{"formula": "body-centered tetragonal indium (110)/tetragonal niobium phosphide (001) interface", "xc": "r2SCAN+rVV10", "shortest nearest-neighbour distance across the interface [Å]": 2.97}
{"formula": "SnInSbSe", "sg": "R3m, no. 160", "case": "electrons", "xc": "HSE06 + SOC", "peak relaxation-time-normalized power factor at room temperature [×10¹⁰ W/(m K² s)]": 1.4, "peak relaxation-time-normalized power factor at 600 K [×10¹⁰ W/(m K² s)]": 4.6, "peak relaxation-time-normalized power factor at 900 K [×10¹⁰ W/(m K² s)]": 9.8}
{"formula": "SrAlSi", "sg": "P63/mmc", "xc": "r²SCAN", "ħω_p [eV]": 3.67, "Fermi velocity vF (rms) [×10⁵ m/s]": 5.63, "electrical resistivity times electron MFP [×10⁻¹⁶ Ω m²]": 21.2, "minimum plasma frequency [eV]": 2.63, "largest intraband plasma frequency [eV]": 4.09, "ρλ product along the best axis [×10⁻¹⁶ Ω m²]": 17.1}
{"formula": "B32 InLi", "xc": "r2SCAN+D4", "stiffness matrix element C33 [GPa]": 51.1, "stiffness matrix element C44 [GPa]": 39.1, "stiffness matrix element C66 [GPa]": 39.1, "lab value": "C44 = 26.66 GPa (single crystal, 293 K, ultrasonic)"}
{"formula": "IrYH₆ (110) surface", "sg": "F-43m, no. 216", "xc": "r²SCAN", "E_surf [J/m^2]": 0.73}
{"formula": "K2Na2NpS4", "sg": "C2/m", "xc": "r2SCAN+rVV10", "occupied S 3p band centre relative to the VBM [eV]": -1.53}
{"formula": "scandium oxyfluoride (ScOF)", "sg": "Pmmn, no. 59", "xc": "r2SCAN+rVV10", "electron effective mass [m_0]": 2.20}
{"formula": "Cs3(B12H12)Cl", "sg": "R-3m", "case": "(01-12) surface, ending in half a plane of Cs2H4 over H, from the bulk band edges", "xc": "r²SCAN", "surface IP [eV]": 5.82}
{"formula": "In₂AgY₃", "sg": "P4/mmm, no. 123", "xc": "r²SCAN", "enthalpy of formation [eV/atom]": -0.52}
{"formula": "SnMgTeO₆", "sg": "P321, no. 150", "xc": "r²SCAN", "shear modulus G [GPa]": 77.5, "Young modulus [GPa]": 198, "Poisson's ratio ν": 0.28, "mass density [g/cm³]": 5.87, "modulus of hydrostatic compression [GPa]": 146, "universal anisotropy": 0.19}
{"formula": "CsSbH₂Cl₈", "sg": "P-1, no. 2", "xc": "r2SCAN+rVV10", "electron effective mass [m_0]": 2.70}
{"formula": "AuPdAgF₆ (101) surface", "sg": "P4₂nm, no. 102", "case": "terminated by AgF over F, from the bulk band edges", "xc": "HSE06", "surface IP [eV]": 8.25}